DFT results

Compound  Space group  Functional  Remark  Result
calcium zirconate  R3c, No. 161  DFT-r2SCAN  -  volume of the unit cell (hexagonal axes, Z = 6) 397.4 Å³
K2Cu2Si3C  I4mm, No. 107  DFT-HSE06  -  volume of the unit cell (Z = 2) 572.8 Å³
VMo  Fd-3m, No. 227  DFT-r2SCAN  -  volume of the unit cell 230.1 Å³; number of formula units Z 8
TlTaS3  Pnma, No. 62  DFT-r2SCAN  -  volume of the unit cell (Z = 4) 475.2 Å³
magnesium tantalate  P42/mnm, No. 136  SevenNet-l3i5 (machine-learned potential)  -  volume of the unit cell (18 atoms) 211.7 Å³
Fr4AgBr3  Cmmm, No. 65  PET-MAD-S 1.6 (machine-learned potential)  doubtful: it relaxed to a cell whose proportions differ from the given one's by over 8%  volume of the unit cell 796.3 Å³; number of formula units Z 2
L12 CrPt3  -  DFT-HSE06  -  volume of the unit cell (Z = 1) 59.24 Å³
Cs2MgPbTe4  I-42m, No. 121  DFT-PBEsol  -  volume of the unit cell 611.2 Å³; number of formula units Z 2; volume per atom 38.20 Å³
PbCdTe2  I4/mcm, No. 140  DFT-PBE  -  volume of the unit cell 493.6 Å³; number of atoms in the cell 16
AuTl2  I4/mcm, No. 140  DFT-r2SCAN  -  volume of the unit cell (Z = 4) 306.8 Å³
Hf5AlPb2  I4/mcm  DFT-PBEsol  -  volume of the unit cell 673.2 Å³; number of atoms in the cell 32
Cd2Sn2PAs3  C2, No. 5  BEEF-vdW  -  volume of the unit cell 467.4 Å³; number of formula units Z 2; volume per atom 29.21 Å³
Nb3Ru5Ni4  Pmmm  DFT-HSE06  -  volume of the unit cell (Z = 1) 159.0 Å³
copper niobium sulfide  I222, No. 23  r2SCAN+rVV10  -  volume of the unit cell (Z = 2) 302.6 Å³
NbZr2TiN4  Pmm2, No. 25  SevenNet-l3i5 (machine-learned potential)  -  volume of the unit cell (Z = 1) 89.43 Å³; volume per atom 11.18 Å³
YAgB4S8  C2, No. 5  DFT-r2SCAN  -  volume of the unit cell (28 atoms) 483.8 Å³
Ca2NH  R-3m  vdW-DF3-opt1  -  volume of the unit cell (hexagonal axes) 186.0 Å³; number of atoms in the cell 12; volume per atom 15.50 Å³
AlB2-type yttrium diboride  P6/mmm, No. 191  rSCAN  -  volume of the unit cell (3 atoms) 36.21 Å³; volume per atom 12.07 Å³
cubic chromium nitride  -  MACE-MPA-0 (machine-learned potential)  not the ground state  volume of the unit cell (Z = 4) 69.22 Å³
La3YAu4Si4  C2/m  PET-OMat-S (machine-learned potential)  -  volume of the unit cell 547.7 Å³; number of atoms in the cell 24
Hf3Zr4SiO16  P-42m, No. 111  DFT-HSE06  -  volume of the unit cell 259.9 Å³; number of atoms in the cell 24
SrSc2IrO6  P21  DFT-r2SCAN  -  volume of the unit cell (Z = 2) 236.0 Å³
InGa5BSb7  R3m, No. 160  DFT-HSE06  -  volume of the unit cell (hexagonal axes, 42 atoms) 1183 Å³
CuAl2-type titanium dinitride  -  DFT-r2SCAN  -  volume of the unit cell 98.88 Å³; number of formula units Z 4